Calculated properties

Within r²SCAN, SrZrSi$_{3}$O$_{9}$ (P$\bar{6}$c2) (remark: without LO-TO splitting) is found to have a highest zone-center phonon frequency of 1114 cm-1.
Rb$_{2}$S$_{5}$ (P2$_{1}$2$_{1}$2$_{1}$) was studied in r2SCAN+rVV10, where its hole mass (along a) equals 3.9 m_e, its hole mass (along b) equals 4.9 m_e and its hole mass (along c) equals 34 m_e.